- SrVF$_5$ (space group C2/c): r²SCAN+U band gap pressure coefficient -3.8 meV/GPa, calculated band-gap deformation potential dE_g/d ln V 0.27 eV, calculated volume deformation potential of the minimum direct band gap 0.27 eV, d ln M/d ln V 0.08, inverse volume compressibility 69.6 GPa
- Zn$_3$In$_2$Se$_6$ (space group R3), magnesium-for-indium substitution, Wyckoff site 3a, x = 0, y = 0, z = 0.16: r²SCAN+rVV10 with HSE06 band edges (remark: further charges may be stable) spectral width of the emission at T = 300 K (e⁻ capture, initial q = 0) 0.36 eV
- CdSiN$_2$ (space group Pna2$_1$): Boltzmann equation in r²SCAN coherence fraction κ$_C$/(κ$_P$ + κ$_C$) at 300 K from r2SCAN BTE calculations 1.03 %, ratio of maximum to minimum directional lattice thermal conductivity at 300 K from the Boltzmann transport equation with the r2SCAN functional 1.20, smallest eigenvalue of the κ$_L$ tensor at 300 K (r2SCAN-BTE) 24.00 W m-1 K-1, ⟨Γ/ω⟩ (phonon BTE, r2SCAN, 300 K) 0.85 %, mean κ$_{lat}$ at T = 300 K obtained by solving the phonon Boltzmann equation with r2SCAN force constants 26.56 W m-1 K-1
- Y$_2$ScIn$_3$Se$_6$ (space group C2/m): r²SCAN+SOC (remark: The undoped crystal's own electrons and holes change the coefficient by 10 μV/K or more up to 10¹⁸ per cm³ at 900 K, and the second set's often at heavier doping and lower temperature too. Those values hang on the gap, and on giving electrons and holes the same relaxation time. r2SCAN usually makes a gap too narrow. HSE06 gives these bands a gap of 0.95 eV) 600 K conductivity-to-relaxation-time ratio (undoped) 0.017 ×10¹⁸ per Ω m s, 900 K conductivity-to-relaxation-time ratio (undoped) 0.24 ×10¹⁸ per Ω m s
- Ga$_2$AlVO$_6$ (space group C2/c): r²SCAN+U distance to the convex hull 0.0 meV per atom, density 5.06 g/cm3
- HfZrCN (space group Pmm2): PET-OMat-S (machine-learned potential) bulk modulus 229 GPa
- SrZrPd$_2$(110) surface (space group P4/mmm), 9.6 Å thick: HSE E$_{vac}$ − E$_F$ 2.92 eV
- cotunnite-type thorium disulphide, at T = 600 K: r²SCAN single-grain lattice thermal conductivity κ$_l$ (a axis, 100 nm grain) 1.2 W m-1 K-1, grain-interior phonon thermal conductivity parallel to b at 100 nm grain size 1.2 W m-1 K-1, intragranular κ$_{lat}$ along the c axis (grain size 100 nm) 0.98 W m-1 K-1
- La2MgPt2 (space group P4/mbm): r²SCAN electric field gradient V$_{zz}$ at La -6.22 ×10²¹ V/m², size of the La NMR quadrupolar coupling C$_Q$ 31.0 MHz, maximum lanthanum nuclear quadrupole resonance (NQR) frequency 6.64 MHz, electric field gradient V$_{zz}$ at Mg 0.74 ×10²¹ V/m², magnesium electric field gradient (EFG) asymmetry parameter 0.00
- FrK$_3$Br$_4$ (space group Cmmm), fixed FrRb$_3$Br$_4$ cell: PBEsol+D4+SOC wavenumber of the lowest-lying optical phonon at the Brillouin zone centre (negative if imaginary) 32.12 cm-1
- AlB2-type scandium diboride: r²SCAN λ$_e$-ph 0.32, relative contribution of the three lowest phonon branches to λ 36 %, superconducting critical temperature T$_c$ 0.10 K, T$_c$^aniso 0.18 K, T$_c$^McMillan 0.12 K, Allen-Dynes superconducting critical temperature 0.12 K
- BaPdCl$_5$ (space group Immm): r²SCAN+rVV10 minimum Pd–Cl interatomic distance 2.32 Å, minimum Ba–Cl interatomic distance 3.30 Å